DFT results

[r²SCAN] Sc3Pt4Al7 (C2/m): spectral extent of optical hyperbolicity = 0.00 eV, average imaginary part of the interband relative permittivity (800–2500 nm) = 45
[r²SCAN] Sr2InGa (P21/m): orbital-resolved DOS at EF for Sr 4d (eV⁻¹ per Sr atom) = 0.12, orbital-resolved DOS at EF for In 5s (eV⁻¹ per In atom) = 0.011, orbital-resolved DOS at EF for In 5p (eV⁻¹ per In atom) = 0.15, orbital-resolved DOS at EF for Ga 4s (eV⁻¹ per Ga atom) = 0.009, orbital-resolved DOS at EF for Ga 4p (eV⁻¹ per Ga atom) = 0.13
[HSE06] trigonal Au3Pt2Y3 (P31m, No. 157), substitutional Lu on the Y site (Lu(Y)), substituted fraction x = 1/9: substitution energy = 0.04 eV
[r2SCAN+rVV10] (O2)PbF5 (P-1): hole mass 7° off [10−1] = 9.2 m₀, hole mass 21° off [101] = 15 m₀, effective hole mass at 9 degrees from the direction perpendicular to the a–c plane = 38 m₀
[r2SCAN+U] triclinic CrZnY2O6 (P-1, No. 2): incompressibility = 167 GPa
[r2SCAN+rVV10 with HSE06 band edges] orthorhombic ZnCd2Se2S (Cmc21, No. 36), substitutional F on the Se site (F(Se)): no-phonon line energy for hole trapping by the defect in charge state -1 = 1.37 eV, reorganization energy for hole capture by the q = -1 defect = 0.71 eV, average vibrational quantum for hole capture by a center of charge -1 = 17 meV, lower bound on the Huang–Rhys factor S for hole capture in charge state -1 = 42.7, classical activation barrier to radiationless hole capture at a centre of charge -1 = 0.15 eV, vertical emission energy for radiative hole capture by the -1 state = 0.66 eV
[r²SCAN] monoclinic Sn2Cu5S7(1 1 2) surface (C2, No. 5), outermost layer 5 S, subsurface 2 S and, on the other side, outermost layer Cu5Sn, subsurface Sn: mean surface energy γ = 0.46 J m⁻², mean surface stress (fxx + fyy)/2 (tension positive) = 0.5 N/m
[HSE06] monoclinic TiTlCsSe3 (C2/m, No. 12): calculated minimum direct band gap = 2.22 eV, calculated fundamental gap including spin–orbit effects = 2.16 eV, calculated direct band gap with SOC = 2.21 eV
[r2SCAN+U] Ba3CoNb2O9 (P-3m1): average on-site plus induced spin moment μs per Co = 3 μ_B
[HSE06] tetragonal Ga2MgSiAs4 (I-42m, No. 121): enthalpy of formation = -0.41 eV atom⁻¹
[r²SCAN] Ni6GeSi (P4/mmm): atomic volume = 10.7 Å³/atom
[r²SCAN] hexagonal Sn2CoTa6 (P-62m, No. 189): stiffness coefficient c11 = 296 GPa, stiffness coefficient c12 = 146 GPa, stiffness coefficient c13 = 139 GPa, stiffness coefficient c33 = 255 GPa, stiffness coefficient c44 = 78.7 GPa